DFT results

Formula	Space group	Functional	Result
yttrium scandium iodide (YScI6)	No. 5	r2SCAN+rVV10	EFG Vzz (Y) -0.22 ×10²¹ V/m²; asymmetry parameter η of the Y EFG tensor 0.79; EFG Vzz (Sc) -0.39 ×10²¹ V/m²; asymmetry parameter η of the Sc EFG tensor 0.37; abs(CQ) for Sc 2.06 MHz; highest-frequency Sc NQR line 0.436 MHz
BaAu5Ga2 intermetallic	No. 71	r2SCAN	EFG Vzz (Ba) -5.47 ×10²¹ V/m²; asymmetry parameter η of the Ba EFG tensor 0.87; abs(CQ) for Ba 31.2 MHz; highest-frequency Ba NQR line 17.5 MHz; EFG Vzz (Ga) 8.91 ×10²¹ V/m²; asymmetry parameter η of the Ga EFG tensor 0.54
sodium zinc aluminum selenide (NaZn2AlSe4)	No. 121	r2SCAN+rVV10	EFG Vzz (Na) 0.58 ×10²¹ V/m²; asymmetry parameter η of the Na EFG tensor 0.00; abs(CQ) for Na 1.45 MHz; highest-frequency Na NQR line 0.726 MHz; EFG Vzz (Zn) 2.27 ×10²¹ V/m²; asymmetry parameter η of the Zn EFG tensor 0.00
lanthanum rhodium silicide (La4RhSi)	No. 15	r2SCAN	EFG Vzz (Rh) 17.8 ×10²¹ V/m²; asymmetry parameter η of the Rh EFG tensor 0.22; EFG Vzz (Si) 2.70 ×10²¹ V/m²; asymmetry parameter η of the Si EFG tensor 0.22